ZnHfN2 [I41/amd] | r²SCAN | computed direct gap Eg^dir 2.18 eV | bandgap calculated with spin–orbit coupling (SOC) 1.48 eV
Cs2RhCl2F4 [I4/mmm] | HSE06 | computed direct gap Eg^dir 2.02 eV
CoCsS2 [C2/m] | HSE06 | computed direct gap Eg^dir 2.06 eV
Ba2NpS6Tl3 [C2/m] | HSE06 | computed direct gap Eg^dir 1.52 eV
BaAg2O2 [I41/amd] | HSE06 | computed direct gap Eg^dir 3.06 eV
As2BaMg2 [I4/mmm] | HSE06 | computed direct gap Eg^dir 1.76 eV | bandgap calculated with spin–orbit coupling (SOC) 1.12 eV
FeIn2MnO6 [Pc] | HSE06 | computed direct gap Eg^dir 2.05 eV
Rb2TeCl2F4 [I4/mmm] | HSE06 | computed direct gap Eg^dir 3.93 eV | bandgap calculated with spin–orbit coupling (SOC) 3.81 eV | computed minimum vertical band gap in the presence of SOC 3.81 eV
B3KO9Zn4 [P2/c], r²SCAN-relaxed geometry | G0W0 from r²SCAN | computed direct gap Eg^dir 5.95 eV
AuI4In [I-4] | HSE06 | computed direct gap Eg^dir 2.38 eV | bandgap calculated with spin–orbit coupling (SOC) 2.07 eV | computed minimum vertical band gap in the presence of SOC 2.07 eV
Cs3La2PuTe6 [C2/m] | HSE06 | computed direct gap Eg^dir 2.24 eV
Ag2I4MoO14 [C2/c] | HSE06 | computed direct gap Eg^dir 3.34 eV | bandgap calculated with spin–orbit coupling (SOC) 3.14 eV | computed minimum vertical band gap in the presence of SOC 3.26 eV